First-principles data

With r²SCAN+U+rVV10, we obtain for Sr2VCl6 in #12 (remark: the magnetic order is undecided) a net magnetic moment per f.u. of 3.00 μB.
Calculations on HfZrTi2Sb2 in #107 with GGA-PBEsol yield a net magnetic moment per f.u. of 0.00 μB.
Calculations on cadmium chloride in #166 with HSE06+D3 yield a net moment of 0.00 μB/formula unit.
With vdW-DF-C09, we obtain for FeCo3Ni4 in #71 (remark: another spin order may be lower) a total spin moment of 10.01 μB per formula unit.
Calculations on Y5Si2As2 in Cmce with r2SCAN meta-GGA yield a net magnetic moment of 0.00 μB per formula unit.
Calculations on Ce6Si4S17 in #2 with PBE+D3 yield a magnetic moment of 3.99 μB per formula unit.
With GGA-PBE, we obtain for FeCo2Ni in #123 a magnetic moment of 6.51 μB/formula unit.
With GGA-PBEsol, we obtain for Sc4NbV3Si4 in #121 (remark: another spin order may be lower) a total spin moment of 1.19 μB/formula unit.
Calculations on Li5TlO4 in #59 with r2SCAN meta-GGA yield a net magnetic moment of 0.00 μB/formula unit.
Calculations on ZnIr2Se4 in #12 with r2SCAN meta-GGA yield a net moment of 0.00 μB/formula unit.
With r2SCAN meta-GGA, we obtain for Sc35CuSb18P18 in #156 a net magnetic moment per f.u. of 0.00 μB.
With r2SCAN meta-GGA, we obtain for CrGaF6 in #143 (remark: another spin order may be lower) a net magnetic moment per f.u. of 3.00 μB.
Calculations on SrCa2F6 in #164 with HSEsol yield a total spin moment of 0.00 μB/formula unit.
With PW91, we obtain for CsCl-type FeCo a total magnetic moment of 4.49 μB/formula unit.
With r²SCAN+rVV10, we obtain for HoMnPS in P3m1 (remark: 4f moments left out) a net magnetic moment of 0.00 μB per formula unit.
Calculations on KNbO2 in #189 with r2SCAN meta-GGA yield a net magnetic moment of 0.00 μB per formula unit.